| compound | symmetry | functional | result |
|---|---|---|---|
| Pd₂SbSr | Pnma, #62 | r2SCAN meta-GGA | unsigned quadrupole coupling constant (QCC) of Pd 118 MHz; highest ν_NQR(Pd) 31.8 MHz; main component Vzz of the EFG tensor at Sb 14.7 ×10²¹ V/m²; asymmetry parameter η of the Sb EFG tensor 0.40; unsigned quadrupole coupling constant (QCC) of Sb 193 MHz; highest ν_NQR(Sb) 56.2 MHz |
| Ag₂InSnSr | Imm2, #44 | r2SCAN meta-GGA | unsigned quadrupole coupling constant (QCC) of In 70.3 MHz; highest ν_NQR(In) 11.7 MHz; main component Vzz of the EFG tensor at Sn 5.84 ×10²¹ V/m²; asymmetry parameter η of the Sn EFG tensor 0.20 |
| InOSc₃ | Cmcm, #63 | r2SCAN meta-GGA | unsigned quadrupole coupling constant (QCC) of O 1.79 MHz; highest ν_NQR(O) 0.536 MHz |
| BaSb2F12 | P-1 | r2SCAN+rVV10 | unsigned quadrupole coupling constant (QCC) of Sb 38.4 MHz; highest ν_NQR(Sb) 10.4 MHz |
| BiInMoO₆ | P-31c, #163 | r2SCAN meta-GGA | unsigned quadrupole coupling constant (QCC) of In 88.9 MHz; highest ν_NQR(In) 14.8 MHz; main component Vzz of the EFG tensor at Mo 2.71 ×10²¹ V/m²; asymmetry parameter η of the Mo EFG tensor 0.00; unsigned quadrupole coupling constant (QCC) of Mo 1.44 MHz; highest ν_NQR(Mo) 0.432 MHz |
| ZrPd8Ga2 | C2/m | r2SCAN meta-GGA | unsigned quadrupole coupling constant (QCC) of Ga 18.2 MHz; highest ν_NQR(Ga) 9.87 MHz |
| Al₅NiZr | P4/mmm, #123 | r2SCAN meta-GGA | unsigned quadrupole coupling constant (QCC) of Ni 6.04 MHz; highest ν_NQR(Ni) 3.02 MHz |
| AlCe₂O₆V | P2₁/c, #14 | r2SCAN+U | unsigned quadrupole coupling constant (QCC) of V 10.5 MHz; highest ν_NQR(V) 2.26 MHz |
| Ce₂ILaO₄ | P4/mmm, #123 | r2SCAN+U | unsigned quadrupole coupling constant (QCC) of O 0.712 MHz; highest ν_NQR(O) 0.213 MHz; main component Vzz of the EFG tensor at I -2.11 ×10²¹ V/m²; asymmetry parameter η of the I EFG tensor 0.00; unsigned quadrupole coupling constant (QCC) of I 35.2 MHz; highest ν_NQR(I) 10.6 MHz |
| Ba₂CaGa₃Sn₄ | P-4m2, #115 | r2SCAN meta-GGA | unsigned quadrupole coupling constant (QCC) of Ca 1.70 MHz; highest ν_NQR(Ca) 0.364 MHz |
| BPd₃Sr | I4mm, #107 | r2SCAN meta-GGA | unsigned quadrupole coupling constant (QCC) of B 0.630 MHz; highest ν_NQR(B) 0.315 MHz |
| B₂MgRu₅Zr₂ | P4/mbm, #127 | r2SCAN meta-GGA | unsigned quadrupole coupling constant (QCC) of Zr 23.8 MHz; highest ν_NQR(Zr) 6.97 MHz; main component Vzz of the EFG tensor at B 0.24 ×10²¹ V/m²; asymmetry parameter η of the B EFG tensor 0.40; unsigned quadrupole coupling constant (QCC) of B 0.234 MHz; highest ν_NQR(B) 0.120 MHz |
| B₂CaRhRu | I-4m2, #119 | r2SCAN meta-GGA | unsigned quadrupole coupling constant (QCC) of B 1.65 MHz; highest ν_NQR(B) 0.834 MHz |
| CuNiO₄Pt | Imma, #74 | r2SCAN+U | unsigned quadrupole coupling constant (QCC) of Ni 6.42 MHz; highest ν_NQR(Ni) 3.21 MHz |
| CoF₅FrOTi | Imma, #74 | r2SCAN+U | unsigned quadrupole coupling constant (QCC) of O 0.086 MHz; highest ν_NQR(O) 0.025 MHz |
| melilite-type Ba₂Ge₂OS₆Zn | - | r2SCAN meta-GGA | unsigned quadrupole coupling constant (QCC) of Zn 0.822 MHz; highest ν_NQR(Zn) 0.247 MHz; main component Vzz of the EFG tensor at Ge 6.34 ×10²¹ V/m²; asymmetry parameter η of the Ge EFG tensor 0.88; unsigned quadrupole coupling constant (QCC) of Ge 30.0 MHz; highest ν_NQR(Ge) 4.68 MHz |
| RbLiMnBr4 | P21/m | r2SCAN+U+rVV10 | unsigned quadrupole coupling constant (QCC) of Li 0.055 MHz; highest ν_NQR(Li) 0.029 MHz; main component Vzz of the EFG tensor at Mn -4.18 ×10²¹ V/m²; asymmetry parameter η of the Mn EFG tensor 0.54; unsigned quadrupole coupling constant (QCC) of Mn 33.4 MHz; highest ν_NQR(Mn) 9.53 MHz |
| CsF₃K₂ | P-3m1, #164 | r2SCAN meta-GGA | unsigned quadrupole coupling constant (QCC) of K 1.64 MHz; highest ν_NQR(K) 0.819 MHz |
| NiCuZn | C2/c | r2SCAN meta-GGA | unsigned quadrupole coupling constant (QCC) of Cu 8.76 MHz; highest ν_NQR(Cu) 4.50 MHz; main component Vzz of the EFG tensor at Zn 1.22 ×10²¹ V/m²; asymmetry parameter η of the Zn EFG tensor 0.06; unsigned quadrupole coupling constant (QCC) of Zn 3.61 MHz; highest ν_NQR(Zn) 1.08 MHz |
| ScZrFeSi2 | C2/m | r2SCAN meta-GGA | unsigned quadrupole coupling constant (QCC) of Zr 16.5 MHz; highest ν_NQR(Zr) 4.52 MHz; main component Vzz of the EFG tensor at Fe -2.39 ×10²¹ V/m²; asymmetry parameter η of the Fe EFG tensor 0.81 |
| BiBr₆InSn | P-31c, #163 | r2SCAN+rVV10 | unsigned quadrupole coupling constant (QCC) of Br 147 MHz; highest ν_NQR(Br) 79.8 MHz |
| AsCaIr | Cmcm, #63 | r2SCAN meta-GGA | unsigned quadrupole coupling constant (QCC) of As 38.0 MHz; highest ν_NQR(As) 20.1 MHz |
| Zr5Ni2Sb | I4/mcm | r2SCAN meta-GGA | unsigned quadrupole coupling constant (QCC) of Sb 38.3 MHz; highest ν_NQR(Sb) 11.5 MHz |
| LaCu2Zn | R3m | r2SCAN meta-GGA | unsigned quadrupole coupling constant (QCC) of Zn 14.2 MHz; highest ν_NQR(Zn) 4.27 MHz |